Co3 Cs2 F12 Ni1 [C2/m] was studied in HSE06, where its magnitude of the largest Co magnetic moment within atomic spheres equals 3.20 μB, its magnitude of the largest Ni magnetic moment within atomic spheres equals 1.74 μB and its magnitude of the largest F magnetic moment within atomic spheres equals 0.14 μB. Ga2 In2 O8 Sn1 [C2/m] was studied in PBEsol, where its conduction-band effective mass equals 0.21 m_e. Within PBEsol+DMFT at 600 K with a fixed double counting, C5 Cr1 Nb5 [Cm] (double counting: fixed, bands: pbesol, kelvin: 600) is found to have a spectral weight on magnetic ions normalised to the total at the poorer edge of the DMFT energy gap, assigned 0 if there is no gap or a broad band sets it of 0.00 %. Hf1 O4 Zr1 [P2$_{1}$] was studied in r2SCAN, where its bulk modulus of elasticity equals 213 GPa. tetragonal YOCl [P4/nmm] was studied in HSE06+BSE, where its RI at 589 nm (incl. excitons) equals 2.143. Within r2SCAN, Hf2 In1 N1 Ti1 [P4/mmm] is found to have a calculated band-gap energy of 0.00 eV. a SiO$_{2}$(001) (P4$_{1}$2$_{1}$2)/ferroelectric orthorhombic HfO$_{2}$(110) stack, lattice match 2 was studied in r²SCAN+rVV10, where its shortest interfacial contact distance equals 1.60 Å. Cs1 I6 In1 Sr1 [P312] was studied in optB88-vdW (remark: doubtful: it relaxed to a cell whose proportions differ from the given one's by over 8%; without LO-TO splitting), where its maximum zone-center phonon frequency (no LO-TO splitting) equals 142 cm^-1. a K$_{3}$P(10$\bar{1}$0)/AlInN$_{2}$(010) [wurtzite (10-10)] stack was studied in r²SCAN+rVV10, where its work of separation W$_{sep}$ equals 1.09 J/m2, its shortest interfacial contact distance equals 2.54 Å and its dipole potential step across the interface equals -2.78 eV. Within r²SCAN+rVV10, Bi1 In2 Sb1 Te4 [P2/m] is found to have a shear modulus G of 24.9 GPa, a modulus of elasticity of 61.4 GPa, a Poisson ratio of 0.24, a crystal density of 6.93 g/cm3, a bulk modulus of elasticity of 38.3 GPa and a universal anisotropy factor A$_{U}$ of 3.4. Within r²SCAN+rVV10, Cu2 Ga2 Se1 Te3 [C2] is found to have a crystal density of 5.93 g/cm3, a formation energy ΔE$_{cp}$ relative to the most competing phases of 12 meV per atom and an energy of cohesion of 3.44 eV atom⁻¹. Within rev-vdW-DF2, As1 Te2 [C2/m] is found to have a cell volume per atom of 29.0 Å³/atom.